First-principles data

Q: What does PBEsol on HSE06 bands + spin-orbit coupling give for CB electrons in 1T-HfSe2 (remark: The power factor isn't converged with the carriers' mesh of wavevectors)?
A: The conductivity mass at 300 K (a) is 0.38 m_e and the conductivity mass at 300 K (c) is 1.8 m_e.

Task: estimate the r²SCAN+rVV10 result for Rb3KBr4 (space group Pm-3m).
Answer: energy above hull 9 meV/atom, cohesive energy 3.14 eV/atom and density 3.28 g/cm³